Computed values

At the r2SCAN level, Ir5Mo4Zn (P4/mmm) shows a mean ε2 over 800–2500 nm (interband only, no Drude term) of 39. According to r2SCAN, scandium disilicide (I4_1/amd) has a mean ε2 over 800–2500 nm (interband only, no Drude term) of 30. At the r²SCAN+rVV10 level, As6HfSc2Sr3 (C2/m) shows a mean ε2 over 800–2500 nm (interband only, no Drude term) of 13. At the r2SCAN level, CaRu2B2 (I4/mmm) shows a mean ε2 over 800–2500 nm (interband only, no Drude term) of 12. According to r2SCAN, Ca2Ga7Ge (P-4m2) has a mean ε2 over 800–2500 nm (interband only, no Drude term) of 25. According to r²SCAN+rVV10, S6Ta2W (C2/m) has a mean ε2 over 800–2500 nm (interband only, no Drude term) of 6.4.